First-principles data

| Compound | Space group | Method | Result |
|---|---|---|---|
| AgK2 | #191 | LDA | volume of the conventional unit cell 97.50 Å³; number of atoms in the cell 3 |
| CsCu2CrSe4 | Ama2 | r²SCAN | unit cell volume 859.2 Å³; number of atoms in the cell 32 |